Simulation summary

formula & space group & functional & energy of formation [eV per atom] \\
\hline
H7In6O14Sn & P1, #1 & DFT-r2SCAN & -1.5 \\